First-principles data

Q: What does DFT (PBEsol) give for MnFe3C4 (Pmm2)?
A: The volume of the conventional unit cell is 60.12 Å³ and the number of atoms in the cell is 8.

Task: estimate the DFT (PBEsol) result for Al6N5P (R3).
Answer: cell volume V (hexagonal axes, 36 atoms) 424.1 Å³ and volume per atom 11.78 Å³

Q: What does HSEsol give for Hg20BeS21 (P3)?
A: The cell volume V (Z = 1) is 1022 Å³.

Task: estimate the r²SCAN+D3(BJ)-ATM result for ordered ScP0.8As0.2 (Immm).
Answer: volume of the conventional unit cell 377.9 Å³ and number of atoms in the cell 20

Q: What does hybrid DFT (HSE06) give for CdTiGa2 (P4/mmm)?
A: The volume of the unit cell (Z = 1) is 67.06 Å³.

Q: What does PBEsol+U give for Mg3Zn3S5Se (P3m1)?
A: The unit cell volume (Z = 1) is 253.6 Å³ and the volume per atom is 21.13 Å³.

Q: What does hybrid DFT (HSE06) give for Cs3Sc2Br9 (P63/mmc)?
A: The unit cell volume is 1065 Å³ and the number of atoms in the cell is 28.

Task: estimate the DFT (PBEsol) result for SrPbHfNbO6 (P4/nmm).
Answer: cell volume 268.6 Å³ and number of atoms in the cell 20